We ran r2SCAN on RbScCr$_2$O$_8$ in P$\bar{3}$m1 and found that its bulk modulus is 34 GPa.